Formula & Symmetry & Method & Cu 3d contribution to N(E_F) in states per eV per Cu atom & Zn 3d contribution to N(E_F) in states per eV per Zn atom \\
\hline
Mg6Cu6Zn & P6/mmm & r²SCAN & 0.061 & 0.004 \\